DFT (LDA) run on (110)-oriented YScIn2N4 surface [P4mm], 11.7 Å thick finished: calculated smallest direct gap = 0.837 eV
HSE06@PBE run on SnGe2SiO8 [Cmmm], -1.6% uniaxial strain along [010] finished: calculated smallest direct gap = 3.847 eV
DFT (r2SCAN) run on ordered CdS0.2Se0.2Te0.6 [R3m], biaxial ε∥ = +4.5%, (0001) plane finished: calculated smallest direct gap = 0.725 eV
hybrid DFT (HSE06) run on Cd2InVAs4 [I-4], under biaxial strain of +1.5% in the (001) plane, other dimensions fixed (remark: doubtful: the k-points may have missed a band edge, or a crossing of bands) finished: calculated smallest direct gap = 0.945 eV
DD-RSH-CAM run on LuScGa2O6 [P-3] finished: calculated smallest direct gap = 5.820 eV